First-principles data

TaNb2Au6 (space group R-3m), at 2 GPa by LDA (VWN) → computed band gap 0.00 eV
face-centered cubic Al(111)/monoclinic Lu2WO6(001) junction by r2SCAN+rVV10 → shortest distance across 1.76 Å, interface dipole 0.403 eV
Dy2Ni12P7 (space group P-6) by r²SCAN → colour CIELAB (L*) 73, colour CIELAB (a*) 1, colour CIELAB (b*) 6, colour CIELAB (C*) 6
Rb2GeAs2 (space group Ibam) by r2SCAN+rVV10 → energy above hull 0.0 meV/atom, cohesive energy 2.89 eV/atom, density 3.97 g/cm³
TbZrB4 (space group P6/mmm) by time-dependent r2SCAN → main peak of electron energy loss by TDDFT 19.7 eV
Al3B5N5P3 (space group Cm), two-dimensional structure, 1 layer by PET-MAD-S 1.6+D3(BJ) (machine-learned potential) → formation energy -0.64 eV/atom
InLaAu2Zn2 (space group C2/m) by HISS → computed band gap 0.00 eV
Sr2PbO4 (strontium orthoplumbate) (space group Pbam), (101) surface plane, O-terminated, with O beneath by r²SCAN → filled surface states above valence top 0.17 eV, tensile surface stress averaged over directions 0.1 N/m